First-principles data

With r2SCAN meta-GGA, we obtain for Zr6CoP2 (space group #189) a worst-axis ρ_0λ of 25.4 ×10⁻¹⁶ Ω m².
Calculations on YWGe3 (space group #194) with r2SCAN meta-GGA yield a worst-axis ρ_0λ of 50.9 ×10⁻¹⁶ Ω m².
With r2SCAN meta-GGA, we obtain for AcPa9O20 (space group #2) a worst-axis ρ_0λ of 817 ×10⁻¹⁶ Ω m² and a charge-current spin polarization P_j of 100 %.
With r2SCAN meta-GGA, we obtain for Ti3CPN (space group #164) a worst-axis ρ_0λ of 33.8 ×10⁻¹⁶ Ω m².